Computed values

compound  space group  system  method  remark  volume [Å³ per atom]
NiAl4Ga  P4/mmm, no. 123  -  DFT (PBEsol)  -  16.4
Sc3Ti5N8  R-3m  -1% uniaxial strain along [1-100]  DFT (PBEsol)  -  9.8
FeAg  P4/mmm, no. 123  -  r2SCAN meta-GGA  -  14.9
zinc perrhenate  P-3m1, no. 164  -  r2SCAN+D3(BJ)  doubtful: the pseudopotential, basis or grid may have caused an error  15.7